Calculated properties

Ag5Sn (space group P-62m, hexagonal), +1% biaxial strain in the (0001) plane
functional: HSE
remark: doubtful
energy difference ΔE with respect to the unstrained lattice: 1.830 meV per atom

SnPbSeTe (space group P4/nmm, tetragonal), -1.5% biaxial strain in the (001) plane
functional: rev-vdW-DF2
remark: doubtful
energy difference ΔE with respect to the unstrained lattice: 6.042 meV per atom

Ba2BiNbO6 (space group R-3, rhombohedral), +2% biaxial strain in the (0001) plane, other dimensions held
functional: r²SCAN
energy difference ΔE with respect to the unstrained lattice: 12.05 meV per atom
mean in-plane normal stress in the tension-positive convention: 5.822 GPa

Pb6S5Se (space group C2/m, monoclinic), +0.8% uniaxial strain along [100]
functional: SevenNet-l3i5 (machine-learned potential)
energy difference ΔE with respect to the unstrained lattice: 0.276 meV per atom
σ_uniaxial (tensile > 0): 0.398 GPa

HfNb2Pd15Si3 (space group Cmmm, orthorhombic), -1.6% uniaxial strain along [010]
functional: PET-OMAD-S (machine-learned potential)
energy difference ΔE with respect to the unstrained lattice: 3.023 meV per atom
σ_uniaxial (tensile > 0): -4.118 GPa

Nb8Ti (space group I4/mmm, tetragonal), -2.4% biaxial strain in the (100) plane
functional: PET-OMat-S (machine-learned potential)
energy difference ΔE with respect to the unstrained lattice: 12.12 meV per atom
mean in-plane normal stress in the tension-positive convention: -4.670 GPa

CdSiBi2 (space group I-42d, tetragonal), +2% uniaxial strain along [100]
functional: r²SCAN
energy difference ΔE with respect to the unstrained lattice: 1.471 meV per atom
σ_uniaxial (tensile > 0): 0.715 GPa

LiCd2GaS4 (space group I-4, tetragonal), +1.5% biaxial strain in the (001) plane
functional: CHGNet 0.3.0 (machine-learned potential)
energy difference ΔE with respect to the unstrained lattice: 0.950 meV per atom
mean in-plane normal stress in the tension-positive convention: 0.439 GPa

In4BAs2PSb2 (space group Cm, monoclinic), -2.4% biaxial strain in the (001) plane, other dimensions held
functional: r²SCAN+D3(BJ)-ATM
energy difference ΔE with respect to the unstrained lattice: 14.58 meV per atom
mean in-plane normal stress in the tension-positive convention: -3.862 GPa

L10 TiIr, -2.4% uniaxial strain along [001], other dimensions held
functional: vdW-DF-cx
remark: doubtful
energy difference ΔE with respect to the unstrained lattice: 10.53 meV per atom

HfZrZn2Ga4 (space group I4/mmm, tetragonal), +1% biaxial strain in the (110) plane
functional: PET-OMat-S (machine-learned potential)
energy difference ΔE with respect to the unstrained lattice: 2.013 meV per atom
mean in-plane normal stress in the tension-positive convention: 1.863 GPa

Mg2SeTe (space group R-3m, rhombohedral), -2.4% biaxial strain in the (0001) plane, other dimensions held
functional: PET-OMAD-S (machine-learned potential)
energy difference ΔE with respect to the unstrained lattice: 11.27 meV per atom
mean in-plane normal stress in the tension-positive convention: -3.455 GPa